PET-OMat-S (machine-learned potential) gives Sn4InSb3Se10 in No. 6 a unit cell volume of 521.9 Å³ and a number of atoms in the cell of 18.